DFT results

[DFT-r2SCAN] Na2Th5(CN2)2N6 (space group P-3m1): mean surface energy of the equilibrium shape = 0.53 J/m², share of the equilibrium shape on its main form of face = 54 %, flatness of the equilibrium shape = 2.52, elongation of the equilibrium shape = 1, sphericity of the equilibrium shape = 0.74, formation energy of a 5 nm particle = -1.272 eV per atom